Calculated properties

Crystal  Symmetry  Theory  Result
tetragonal Sr2PtAuAl12  I4/mmm  mBEEF  unit cell volume 639.7 Å³; number of formula units Z 2
monoclinic Hf2WMoN4  C2/m  PET-OMAD-S (machine-learned potential)  unit cell volume 171.6 Å³; number of formula units Z 2
tetragonal Fr2RbBiH2F4  I4/mmm  PET-MAD-S 1.6 (machine-learned potential)  unit cell volume 484.2 Å³; number of atoms in the cell 20; volume per atom 24.21 Å³
monoclinic PtPdV6Si4  Pm  HSE06  unit cell volume (Z = 1) 158.9 Å³
orthorhombic boron trioxide  Pbca  r2SCAN  unit cell volume 147.8 Å³; number of atoms in the cell 20
monoclinic MgZn2Cd3O6  Cm  SevenNet-0 (machine-learned potential)  unit cell volume (Z = 2) 348.1 Å³; volume per atom 14.51 Å³
orthorhombic CaInON  Pca21  HSE06  unit cell volume (16 atoms) 265.4 Å³
orthorhombic TaIr  Pmma  r2SCAN+SOC  unit cell volume 190.1 Å³; number of atoms in the cell 12